Computed values

When FeIrO3 (P63/mmc) (element: Fe) is calculated with PBEsol+U+V (U and V by linear response), the DFT+U+V bandgap E$_g$ (PBEsol functional) is 1.68 eV.